Calculated properties

At the r2SCAN level, a Ti atom occupying a Hf lattice site neighboring a N atom occupying an O lattice site in HfSiO4 [I41/amd] shows a binding energy of the complex for N_O^{1-} + Ti_Hf^{2-} ⇌ (N_O-Ti_Hf)^{3-} (isolated defects minus complex) of -1.01 eV.
At the HSE06 level, a N atom occupying an O lattice site neighboring a Hf atom occupying an Al lattice site in rhombohedral perovskite AlLaO3 shows a binding energy of the complex for neutral defects (isolated defects minus complex) of 3.84 eV.
At the PBE0 level, a vacancy of B next to a vacancy of N in BN [F-43m] (remark: v_B(-3) may not be converged; v_N can rearrange into a lower defect) shows a binding energy of the complex for Vac_B^{3-} + Vac_N^{1+} ⇌ (Vac_B-Vac_N)^{2-} (isolated defects minus complex) of 4.08 eV.
At the PBE0 level, La on Al's site next to interstitial Cu in alpha-Al2O3 [R-3c] (remark: La_Al–Cu_i(+2) is lower with its parts further apart) shows a binding energy of the complex for La_Al^{0} + Cu_i^{2+} ⇌ (La_Al-Cu_i)^{2+} (isolated defects minus complex) of 0.24 eV.
According to HSE06, a Ti atom occupying a Zr lattice site neighboring a Ga atom occupying a Zr lattice site in monoclinic ZrO2 [P21/c] (remark: the host may rearrange around Ga_Zr–Ti_Zr(+1); the host may rearrange around Ga_Zr(+1); a level of Ga_Zr–Ti_Zr may be missing) has a binding energy of the complex for Ga_Zr^{1+} + Ti_Zr^{0} ⇌ (Ga_Zr-Ti_Zr)^{1+} (isolated defects minus complex) of 0.32 eV.
According to HSE06, a vacant Zn site neighboring an Al atom occupying a Ga lattice site in ZnGaInO4 [P2/m] (chemically ordered alloy) (remark: the host may rearrange around Al_Ga–v_Zn(+1); a lower state of Al_Ga–v_Zn(+1) may be missing; Al_Ga–v_Zn can rearrange into a lower defect; the host may rearrange around v_Zn(+1); a lower state of v_Zn(+1) may be missing) has a binding energy of the complex for Fermi level at the valence band maximum (isolated defects minus complex) of 0.04 eV.
According to HSE06, a vacant Ga site neighboring a Si atom occupying an As lattice site in GaAs (remark: Si_As–v_Ga(0) can rearrange into a lower defect; Si_As–v_Ga can rearrange into a lower defect; v_Ga can rearrange into a lower defect) has a binding energy of the complex for Si_As^{1-} + Vac_Ga^{0} + h⁺ ⇌ (Si_As-Vac_Ga)^{0} (isolated defects minus complex) of 1.20 eV.
At the HSE06 level, a H interstitial defect neighboring a Mg atom occupying a Hf lattice site in o-HfO2 [Pca21] shows a binding energy of the complex for Mg_Hf^{2-} + H_i^{1+} ⇌ (Mg_Hf-H_i)^{1-} (isolated defects minus complex) of 0.87 eV and a binding energy of the complex for Mg_Hf^{2-} + H_i^{1-} ⇌ (Mg_Hf-H_i)^{3-} (isolated defects minus complex) of -0.06 eV.